Computed values

OFR2 predicts that wurtzite GaP (space group P63mc) has a cell volume V (4 atoms) of 80.11 Å³. DFT (PBEsol) gives Pd (space group Fm-3m) a cell volume V of 58.46 Å³, a number of atoms in the cell of 4 and a volume per atom of 14.61 Å³. r2SCAN meta-GGA predicts that lanthanum ruthenium boride (LaRu4B4) (space group P42/n) has a cell volume V (Z = 2) of 228.1 Å³. PET-OMat-S (machine-learned potential) gives intermetallic Ta8Ag (space group C2/m) a cell volume V of 328.0 Å³, a number of formula units Z of 2 and a volume per atom of 18.22 Å³. SevenNet-l3i5+D3(BJ) (machine-learned potential) predicts that SiCl3 (space group C2/m) has a cell volume V (16 atoms) of 469.7 Å³. PBE+D3(BJ) predicts that indium gallium phosphide (InGa2P3) (space group I-4m2) has a cell volume V (12 atoms) of 265.1 Å³. DFT (PBEsol) predicts that silver rhodium sulfide (AgRhS2) (space group P3m1) has a cell volume V (Z = 1) of 70.03 Å³. r2SCAN meta-GGA predicts that intermetallic NaEuTlSn (space group F-43m) has a cell volume V of 457.6 Å³ and a number of formula units Z of 4. r2SCAN meta-GGA gives intermetallic Fe4Ni3 (space group P-1) a cell volume V (Z = 2) of 157.6 Å³ and a volume per atom of 11.26 Å³. DFT-LDA gives cubic CdF2 a cell volume V (12 atoms) of 148.7 Å³. rigid-ion Morse (force field) predicts that tetragonal Mg2TiO4 has a cell volume V of 307.5 Å³ and a number of atoms in the cell of 28. r²SCAN0 gives Sm4GaSbS9 (space group Aea2) a cell volume V (120 atoms) of 2747 Å³.